| Crystal | Functional | Remark | Result |
|---|---|---|---|
| B-doped diamond (C) with N_B = 10^19.7 cm⁻³ and T_growth = 1700 °C | Our DFT code (r2SCAN) | an upper limit | log10 of the compensating charge concentration in cm⁻³ 12 |
| MoSe₂ with Nb impurities at 10^20.46 cm⁻³, grown at 1100 °C under conditions corresponding to 0.85 on a scale from anion-poor (0) to anion-rich (1) | Our DFT code (r2SCAN) | an upper limit | log10 of the compensating charge concentration in cm⁻³ 12 |
| 4H-SiC, doped with 10^19.5 cm⁻³ Be, grown at 2200 °C with anion share 1 and 10^−1 bar of hydrogen | VASP (PBEsol with hybrid band edges) | hydrogen from H2 or its compound with the anion, whichever gives it the lower chemical potential | log10 of the compensating charge concentration in cm⁻³ 18.14; dopant supersaturation 0.148 eV |
| SnO with Li impurities at 10^19.6 cm⁻³, grown at 700 °C under conditions corresponding to 1 on a scale from anion-poor (0) to anion-rich (1) | Our DFT code (r2SCAN) | an upper limit | log10 of the compensating charge concentration in cm⁻³ 12 |